Formula  Symmetry  System  Functional  Result
Cs4K2SbP  P-6m2  +2% uniaxial strain along [0001]  SCAN0  calculated VBM–CBM gap 1.39 eV
NbPt  No. 123  -  r2SCAN meta-GGA  electronic density of states near the Fermi level (within about 0.2 eV) 0.549 states/eV per atom; average band velocity magnitude at EF 6.517 10⁵ m/s; Voigt–Reuss–Hill shear modulus 122.1 GPa; VRH-averaged elastic modulus E 315.1 GPa; elastic stiffness c11 457.2 GPa; elastic stiffness c12 98.92 GPa